Compound  Space group  Method  Mean vibrational frequency [cm⁻¹]  Debye characteristic temperature from the first moment of the phonon spectrum [K]  Widest gap in the phonon density of states [cm⁻¹]  Phonon zero-point energy E_ZP [meV/atom]  c_V(298 K) [J g⁻¹ K⁻¹]
ordered Ga0.5Al0.5Bi  R3m, #160  r2SCAN+rVV10  145  278  71  26.9  0.183